First-principles data

crystal & space group & method & result \\
\hline
Ga$_4$ScLuS$_8$ & #12 & r²SCAN & calculated energy band gap 0.0 eV \\
ML tin monosulfide supported on graphite & - & r2SCAN+rVV10 & rigid work of separation 0.293 J/m2; interlayer spacing at the contact 3.46 angstrom; work function Φ of the contact 4.53 eV; vacuum level shift on adding the 2D layer 0.259 eV \\
hafnium ditelluride (0001) with an aluminum(100) overlayer, lattice match 2 & - & r2SCAN+rVV10 & interface separation energy 0.423 J/m2; shortest interatomic distance across the interface 3.05 angstrom; contact potential difference -0.409 eV \\
CdAg$_2$SiS$_4$ & #7 & r²SCAN & E$_f$ -0.6 eV/atom \\